First-principles data

Q: What does DFT (LDA) give for HfV5W2 (I4/mmm)?
A: The density of states within about 0.2 eV of the Fermi level is 1.539 states/eV per atom.

Task: estimate the DFT-r2SCAN result for CsMg2P3O10 (Pbcn).
Answer: bulk modulus 55 GPa

Task: estimate the DFT-r2SCAN result for Cu3Ag (P-1).
Answer: states at the Fermi level per eV per atom of its element (Cu 3d) 0.090 and states at the Fermi level per eV per atom of its element (Ag 4d) 0.050

Q: What does DFT-r2SCAN give for Zr2InN (R-3m)?
A: The colour CIELAB (L*) is 80, the colour CIELAB (a*) is 1, the colour CIELAB (b*) is 2 and the colour CIELAB (C*) is 2.

Task: estimate the DFT-r2SCAN result for K2CoO3 (P21/m).
Answer: net magnetic moment 0.00 μB per atom

Q: What does DFT (LDA) give for Al2TeSBr2 (P-1)?
A: The hole mass (harmonic mean over directions) is 1.066 m_e.

Task: estimate the DFT (LDA) result for NbCuIn2 (P4/mmm).
Answer: density of states within about 0.2 eV of the Fermi level 0.265 states/eV per atom and mean Fermi velocity 5.961 10⁵ m/s

Task: estimate the r2SCAN+rVV10 result for RbSnF3 (Pmmn).
Answer: mean Bader basin volume (Rb) 25.8 Å³, mean Bader basin volume (Sn) 27.3 Å³ and mean Bader basin volume (F) 16.6 Å³

Q: What does r2SCAN+rVV10 give for Rb3Y2ZrS6 (C2/m)?
A: The absorption of a small sphere in water (400 to 700 nm) is 1.9 μm²/μm³ and the absorption of a small sphere in water (700 to 1350 nm) is 2.2 μm²/μm³.

Q: What does DFT-r2SCAN give for CuMgO2 (I41/amd)?
A: The isochoric specific heat at 298 K is 0.655 J/(g K).

Q: What does DFT-HSE06 give for BaCuGe3 (I4mm)?
A: The volume is 21.3 Å³ per atom.

Q: What does DFT-r2SCAN give for CaIr4Sn6 (I-42m)?
A: The reflectance (450 nm) is 46 %, the reflectance (550 nm) is 48 %, the reflectance (633 nm) is 41 % and the reflectance (650 nm) is 40 %.

Q: What does DFT-HSE06 give for HgSi32C32 (P-3m1)?
A: The theoretical least direct gap is 1.01 eV.

Task: estimate the DFT-r2SCAN result for azurite Cu3(CO3)2(OH)2.
Answer: magnetisation 0.077 T

Task: estimate the DFT-r2SCAN result for BeMg2ZnSeTe3 (Amm2).
Answer: lowest optical phonon at the zone centre (negative if imaginary) 49.81 cm⁻¹

Q: What does DFT-PBEsol give for Au2SnS3 (Cc)?
A: The transverse speed of sound in a polycrystal is 1.131 km/s and the elastic Debye temperature is 133.4 K.

Q: What does r2SCAN with spin–orbit coupling give for positive charge carriers (holes) in PbTaF7 (P21/m)?
A: The Seebeck coefficient at 600 K (doping 1e+18 per cm³) is 733 μV/K, the Seebeck coefficient at 600 K (doping 1e+19 per cm³) is 535 μV/K, the Seebeck coefficient at 600 K (doping 1e+20 per cm³) is 337 μV/K and the Seebeck coefficient at 600 K (doping 1e+21 per cm³) is 146 μV/K.

Q: What does DFT-HSE06 give for NaBaScBr6 (P-31c)?
A: The theoretical band gap is 4.71 eV.

Q: What does DFT-r2SCAN give for Li2Ca2NdYF12(1 1 2) (P1)?
A: The surface energy is 0.75 J/m².

Measurements on Mg2GeO4 (spinel, Fd-3m) find an optical gap of 5.1 eV (film, spectroscopic ellipsometry).
Task: estimate the DFT-HSE06 result for Mg2GeO4 (I-42d) ((001) plane strained biaxially by +1.5%).
Answer: theoretical band gap 5.11 eV

Task: estimate the DFT-r2SCAN result for Y2PtGa10 (I4/mmm).
Answer: interband ε2 (3 eV) 20 and interband ε2 (5 eV) 6.9

Q: What does HSE06+D3(BJ) give for C5H5ClIAs (P21/m)?
A: The theoretical smallest direct gap is 3.270 eV and the hole mass (harmonic mean over directions) is 2.748 m_e.

Task: estimate the DFT-r2SCAN result for CsAg2VSe3S (C2).
Answer: volume 28.7 Å³ per atom

Task: estimate the DFT-r2SCAN result for ScMgNi (I4mm).
Answer: width of hyperbolic range 0.00 eV and mean interband ε2 from 800 to 2500 nm 27